DFT results

Compound & Space group & System & Theory & Average Mössbauer isomer shift (IS) referenced to ruthenium metal [mm/s] \\
\hline
HfRu5Ga4 intermetallic & P4/mmm & ruthenium-99 Mössbauer spectra & r2SCAN & -0.50 \\
Ru5PdGa6 intermetallic & Immm & ruthenium-99 Mössbauer spectra & r2SCAN & -0.63 \\
Sc5Ru4In intermetallic & P4/mmm & ruthenium-99 Mössbauer spectra & r2SCAN & -0.11 \\